At the r2SCAN+rVV10 level, HoSBr [Pmmn] shows a bulk modulus of 27 GPa.
According to DFT-PBEsol, HfPt2Sn [Fm-3m] has a DOS near E_F (about ±0.2 eV) of 0.509 states/eV per atom, an average v_F of 6.471 10⁵ m/s, a C11 of 169.9 GPa, a C12 of 180.7 GPa and a C44 of 49.42 GPa.